We ran r2SCAN+U+rVV10 on K2InCrBr6 in P2_1/c and found that its energy above the convex hull is 53 meV atom⁻¹ and its crystallographic density D_x is 3.87 g/cm^3.
When NaNbS6 in Cc is calculated with DFT (r2SCAN), the energy above the convex hull is 0.0 meV atom⁻¹, the energy of cohesion is 3.93 eV/atom and the crystallographic density D_x is 2.95 g/cm^3.
When TlInGeSe3 in P2_1/m is calculated with r2SCAN+rVV10, the energy above the convex hull is 30 meV atom⁻¹, the energy of cohesion is 3.36 eV/atom, the crystallographic density D_x is 6.40 g/cm^3 and the E_form (SOC) is -0.471 eV/atom.
We ran DFT (r2SCAN) on ordered LiBr0.5Cl0.5 in P3m1 and found that its energy above the convex hull is 8 meV atom⁻¹, its energy of cohesion is 3.34 eV/atom and its crystallographic density D_x is 2.36 g/cm^3.